Simulation summary

With r2SCAN with HSE06's shift, we obtain for melt-quenched amorphous Ti–La–O (26.1 at.% Ti, 8.7 at.% La and 65.2 at.% O) (remark: a learned potential made the glass) a computed Tauc gap of 4.210 eV and a refractive index at 633 nm of 2.271.
With r2SCAN with HSE06's shift, we obtain for melt-quenched amorphous SiAsTeS (atomic ratio Si:As:Te:S = 9:15:56:20) (remark: a learned potential made the glass; this method failed a lab check: Tauc gap, between like materials) a computed Tauc gap of 0.836 eV.